According to r²SCAN, MgZnO2 in Pnma has a M_tot per f.u. of 0.00 Bohr magnetons.
At the r²SCAN level, LuPd2Y in Fm-3m shows a M_tot per f.u. of 0.00 Bohr magnetons.
According to r²SCAN, NbCrB4 in P6/mmm has a M_tot per f.u. of 0.00 Bohr magnetons.
According to r2SCAN+rVV10, Hg12Mg3RuSe16 in Cm has a M_tot per f.u. of 0.00 Bohr magnetons.
At the r2SCAN+U level, C2Fe2Na5O14P2 in Pm shows a M_tot per f.u. of 0.00 Bohr magnetons.
According to GGA-PBEsol, Au2CoCuSn2 in C2/m has a M_tot per f.u. of 0.00 Bohr magnetons.
At the GGA-PBE level, GeMn3N in Cmcm shows a M_tot per f.u. of 0.00 Bohr magnetons.
According to r²SCAN, H6Mn3Ni in R-3m has a M_tot per f.u. of 10.51 Bohr magnetons.
According to r²SCAN, C3In5 in Pma2 has a M_tot per f.u. of 0.00 Bohr magnetons.
At the HSE level, perovskite bismuth indate in Pna21 shows a M_tot per f.u. of 0.00 Bohr magnetons.
At the r²SCAN level, B4BaOs4 in P42/n shows a M_tot per f.u. of 0.00 Bohr magnetons.
At the r2SCAN+rVV10 level, Nb4NiTe4 in Pbam (remark: the magnetic order is undecided) shows a M_tot per f.u. of 0.00 Bohr magnetons.